AgNb3S6 (P-62m) was studied in DFT-r2SCAN, where its width of the transparency window above the lowest plasmon equals 0.57 eV, its energy width of the hyperbolic regime equals 0.25 eV, its chroma in the L*a*b* color space equals 9, its CIE 1976 lightness (L*) equals 60, its red–green coordinate a* equals 2 and its b* (yellowness/blueness) equals -9.
Within r²SCAN+rVV10, GeNb₃S₆ (P6₃/mcm, #193) is found to have a width of the transparency window above the lowest plasmon of 0.00 eV, an energy width of the hyperbolic regime of 0.00 eV, a chroma in the L*a*b* color space of 2, a CIE 1976 lightness (L*) of 70, a red–green coordinate a* of -1 and a b* (yellowness/blueness) of 1.
Within r²SCAN+rVV10, Sc2OCl2 (R-3m) is found to have a width of the transparency window above the lowest plasmon of 0.41 eV, an energy width of the hyperbolic regime of 0.09 eV, a chroma in the L*a*b* color space of 14, a CIE 1976 lightness (L*) of 53, a red–green coordinate a* of -2 and a b* (yellowness/blueness) of 14.
Within r²SCAN+rVV10, YCBr (C2/m, #12) is found to have a width of the transparency window above the lowest plasmon of 0.08 eV, an energy width of the hyperbolic regime of 2.08 eV, a chroma in the L*a*b* color space of 15, a CIE 1976 lightness (L*) of 63, a red–green coordinate a* of 4 and a b* (yellowness/blueness) of 14.
Ba₂PdO₄ (I4/mmm, #139) was studied in DFT-r2SCAN, where its width of the transparency window above the lowest plasmon equals 0.00 eV, its energy width of the hyperbolic regime equals 0.84 eV, its chroma in the L*a*b* color space equals 28, its CIE 1976 lightness (L*) equals 58, its red–green coordinate a* equals 14 and its b* (yellowness/blueness) equals 24.
Within DFT-r2SCAN, CaY₂S₃ (P3̄m1, #164) is found to have a width of the transparency window above the lowest plasmon of 1.24 eV, an energy width of the hyperbolic regime of 0.69 eV, a chroma in the L*a*b* color space of 51, a CIE 1976 lightness (L*) of 81, a red–green coordinate a* of -1 and a b* (yellowness/blueness) of 51.
Ag₂IrCl₆ (R3̄, #148) was studied in DFT-r2SCAN, where its width of the transparency window above the lowest plasmon equals 0.00 eV, its energy width of the hyperbolic regime equals 0.00 eV, its chroma in the L*a*b* color space equals 7, its CIE 1976 lightness (L*) equals 43, its red–green coordinate a* equals -2 and its b* (yellowness/blueness) equals -7.
ThGa2C2 (P-3m1) was studied in DFT-r2SCAN, where its width of the transparency window above the lowest plasmon equals 0.00 eV, its energy width of the hyperbolic regime equals 0.39 eV, its chroma in the L*a*b* color space equals 5, its CIE 1976 lightness (L*) equals 74, its red–green coordinate a* equals -4 and its b* (yellowness/blueness) equals 2.
LiI3 (P-62m) was studied in r²SCAN+D4, where its width of the transparency window above the lowest plasmon equals 1.59 eV, its energy width of the hyperbolic regime equals 4.23 eV, its chroma in the L*a*b* color space equals 0.00, its CIE 1976 lightness (L*) equals 68, its red–green coordinate a* equals 0.00 and its b* (yellowness/blueness) equals 0.00.
LiMg3Pd4Sb4 (P-43m) was studied in DFT-r2SCAN, where its width of the transparency window above the lowest plasmon equals 0.01 eV, its energy width of the hyperbolic regime equals 0.00 eV, its chroma in the L*a*b* color space equals 60, its CIE 1976 lightness (L*) equals 75, its red–green coordinate a* equals 27 and its b* (yellowness/blueness) equals 53.
Within DFT-r2SCAN, Li₅Pt₃B (P6̄2m, #189) is found to have a width of the transparency window above the lowest plasmon of 0.17 eV, an energy width of the hyperbolic regime of 0.18 eV, a chroma in the L*a*b* color space of 12, a CIE 1976 lightness (L*) of 76, a red–green coordinate a* of -4 and a b* (yellowness/blueness) of 11.
PbZrBr₂ (P3̄m1, #164) was studied in r²SCAN+rVV10, where its width of the transparency window above the lowest plasmon equals 0.00 eV, its energy width of the hyperbolic regime equals 0.94 eV, its chroma in the L*a*b* color space equals 8, its CIE 1976 lightness (L*) equals 75, its red–green coordinate a* equals -7 and its b* (yellowness/blueness) equals -4.
Na₃Bi₄Sb (P4/mmm, #123) was studied in r²SCAN+rVV10, where its width of the transparency window above the lowest plasmon equals 0.00 eV, its energy width of the hyperbolic regime equals 0.11 eV, its chroma in the L*a*b* color space equals 7, its CIE 1976 lightness (L*) equals 94, its red–green coordinate a* equals -1 and its b* (yellowness/blueness) equals 7.
Within r²SCAN+rVV10, MgAs (F-43m) is found to have a width of the transparency window above the lowest plasmon of 1.31 eV, an energy width of the hyperbolic regime of 0.00 eV, a chroma in the L*a*b* color space of 35, a CIE 1976 lightness (L*) of 75, a red–green coordinate a* of 3 and a b* (yellowness/blueness) of 35.
cubic BaNbO₃ was studied in DFT-r2SCAN, where its width of the transparency window above the lowest plasmon equals 0.56 eV, its energy width of the hyperbolic regime equals 0.00 eV, its chroma in the L*a*b* color space equals 77, its CIE 1976 lightness (L*) equals 49, its red–green coordinate a* equals 69 and its b* (yellowness/blueness) equals 34.
Within DFT-r2SCAN, Ba₂SnSbO₆ (Fm3̄m, #225) is found to have a width of the transparency window above the lowest plasmon of 2.94 eV, an energy width of the hyperbolic regime of 0.00 eV, a chroma in the L*a*b* color space of 32, a CIE 1976 lightness (L*) of 18, a red–green coordinate a* of 29 and a b* (yellowness/blueness) of -12.